Calculated properties

GaSn3V12 (No. 47); r2SCAN; plasma frequency 1.37 eV; rms Fermi velocity 1.23 ×10⁵ m/s; resistivity times mean free path 35.1 ×10⁻¹⁶ Ω m²; lowest plasma frequency 1.32 eV; highest plasma frequency 1.45 eV; resistivity times mean free path along best axis 33.8 ×10⁻¹⁶ Ω m²
AgCuY4 (No. 123); r2SCAN; plasma frequency 2.71 eV; rms Fermi velocity 3.13 ×10⁵ m/s; resistivity times mean free path 24.6 ×10⁻¹⁶ Ω m²; lowest plasma frequency 1.58 eV; highest plasma frequency 3.12 eV; resistivity times mean free path along best axis 19.6 ×10⁻¹⁶ Ω m²
Ca6RhSb2 (P-62m); r2SCAN+rVV10; plasma frequency 1.86 eV; rms Fermi velocity 3.57 ×10⁵ m/s; resistivity times mean free path 58.0 ×10⁻¹⁶ Ω m²; lowest plasma frequency 0.90 eV; highest plasma frequency 2.96 eV; resistivity times mean free path along best axis 25.1 ×10⁻¹⁶ Ω m²
ScTi2 (No. 59); r2SCAN; plasma frequency 2.11 eV; rms Fermi velocity 2.27 ×10⁵ m/s; resistivity times mean free path 27.5 ×10⁻¹⁶ Ω m²; lowest plasma frequency 2.01 eV; highest plasma frequency 2.17 eV; resistivity times mean free path along best axis 24.3 ×10⁻¹⁶ Ω m²
SiV (No. 198); r2SCAN; plasma frequency 3.62 eV; rms Fermi velocity 3.91 ×10⁵ m/s; resistivity times mean free path 15.0 ×10⁻¹⁶ Ω m²
CuIrNiSr (No. 160); r2SCAN; plasma frequency 3.15 eV; rms Fermi velocity 4.06 ×10⁵ m/s; resistivity times mean free path 22.4 ×10⁻¹⁶ Ω m²; lowest plasma frequency 1.76 eV; highest plasma frequency 3.65 eV; resistivity times mean free path along best axis 16.3 ×10⁻¹⁶ Ω m²
BaGe2Mg4Si (No. 123); r2SCAN; plasma frequency 1.19 eV; rms Fermi velocity 3.72 ×10⁵ m/s; resistivity times mean free path 141 ×10⁻¹⁶ Ω m²; lowest plasma frequency 1.16 eV; highest plasma frequency 1.21 eV; resistivity times mean free path along best axis 136 ×10⁻¹⁶ Ω m²
CuFeNi2 (No. 123); r2SCAN; plasma frequency 6.71 eV; rms Fermi velocity 5.66 ×10⁵ m/s; resistivity times mean free path 7.05 ×10⁻¹⁶ Ω m²; lowest plasma frequency 6.11 eV; highest plasma frequency 6.99 eV; resistivity times mean free path along best axis 6.01 ×10⁻¹⁶ Ω m²
Hf5IrRu4 (No. 123); r2SCAN; plasma frequency 3.95 eV; rms Fermi velocity 5.74 ×10⁵ m/s; resistivity times mean free path 19.7 ×10⁻¹⁶ Ω m²; lowest plasma frequency 3.30 eV; highest plasma frequency 4.24 eV; resistivity times mean free path along best axis 17.1 ×10⁻¹⁶ Ω m²
LaMgPdSn2 (No. 119); r2SCAN; plasma frequency 3.57 eV; rms Fermi velocity 6.64 ×10⁵ m/s; resistivity times mean free path 27.0 ×10⁻¹⁶ Ω m²; lowest plasma frequency 3.01 eV; highest plasma frequency 3.82 eV; resistivity times mean free path along best axis 25.2 ×10⁻¹⁶ Ω m²
Al5SrY4 (No. 123); r2SCAN; plasma frequency 3.30 eV; rms Fermi velocity 5.08 ×10⁵ m/s; resistivity times mean free path 25.5 ×10⁻¹⁶ Ω m²; lowest plasma frequency 2.30 eV; highest plasma frequency 3.70 eV; resistivity times mean free path along best axis 19.8 ×10⁻¹⁶ Ω m²
Ag4Pt (No. 12); r2SCAN; plasma frequency 6.87 eV; rms Fermi velocity 9.96 ×10⁵ m/s; resistivity times mean free path 10.7 ×10⁻¹⁶ Ω m²; lowest plasma frequency 6.38 eV; highest plasma frequency 7.51 eV; resistivity times mean free path along best axis 8.25 ×10⁻¹⁶ Ω m²
GaRhZn2 (No. 194); r2SCAN; plasma frequency 6.01 eV; rms Fermi velocity 6.89 ×10⁵ m/s; resistivity times mean free path 10.3 ×10⁻¹⁶ Ω m²; lowest plasma frequency 4.69 eV; highest plasma frequency 6.57 eV; resistivity times mean free path along best axis 8.97 ×10⁻¹⁶ Ω m²
La3IrIn3Sn2 (P-62m); r2SCAN; plasma frequency 2.49 eV; rms Fermi velocity 4.94 ×10⁵ m/s; resistivity times mean free path 39.5 ×10⁻¹⁶ Ω m²; lowest plasma frequency 2.26 eV; highest plasma frequency 2.91 eV; resistivity times mean free path along best axis 26.6 ×10⁻¹⁶ Ω m²
Cu2F8Ta (No. 164); r2SCAN+U; plasma frequency 1.33 eV; rms Fermi velocity 2.51 ×10⁵ m/s; resistivity times mean free path 69.5 ×10⁻¹⁶ Ω m²; lowest plasma frequency 0.27 eV; highest plasma frequency 2.28 eV; resistivity times mean free path along best axis 23.8 ×10⁻¹⁶ Ω m²
Li6MgPb2 (No. 164); r2SCAN; plasma frequency 3.13 eV; rms Fermi velocity 6.32 ×10⁵ m/s; resistivity times mean free path 32.7 ×10⁻¹⁶ Ω m²; lowest plasma frequency 2.63 eV; highest plasma frequency 3.35 eV; resistivity times mean free path along best axis 28.8 ×10⁻¹⁶ Ω m²